r2SCAN run on Lu12VMo4ReFe18 (space group P-3m1) finished: unit-cell volume = 591.5 Å³, number of formula units Z = 1, volume per atom = 16.43 Å³